layered perovskite calcium pyroniobate [P21] by r²SCAN => lattice thermal conductivity in its best direction at 300 K by the Boltzmann equation in r2SCAN 3.11 W/(m K)
ScTiCo2 [P4/mmm] by r²SCAN => nearest neighbours (Sc–Co) 2.65 Å, nearest neighbours (Ti–Co) 2.65 Å
SrCaTeSe [R3m], hole transport by HSE06+SOC => Seebeck coefficient at 600 K (doping 1e+18 per cm³) 503 μV/K, Seebeck coefficient at 600 K (doping 1e+19 per cm³) 310 μV/K, Seebeck coefficient at 600 K (doping 1e+20 per cm³) 150 μV/K, Seebeck coefficient at 600 K (doping 1e+21 per cm³) 59 μV/K
Fe4Ni7Ir [P-1], 193Ir Mössbauer spectrum by r²SCAN => isomer shift against Ir metal (Ir) 0.99 mm/s
V3Rh4Ga [P21] by r²SCAN => electrons per atom (filled shells, V 3d) 3.8, band centre from the Fermi level (filled shells, V 3d) -2.39 eV, electrons per atom (filled shells, Rh 4d) 8.3, band centre from the Fermi level (filled shells, Rh 4d) -3.36 eV, electrons per atom (filled shells, Ga 4s) 1.2, band centre from the Fermi level (filled shells, Ga 4s) -7.73 eV
trigonal GaPO4(10-10)/trigonal SiO2(10-10), coincidence cell 3 by r2SCAN+rVV10 with HSE06 band edges => valence offset (film less substrate) -1.06 eV
Ag3In [P63/mmc] by r²SCAN => magnetic moment 0.00 μB/atom
MgCdZnPbS4 [I-4] by GGA-PBEsol => electron effective mass 0.54 m_e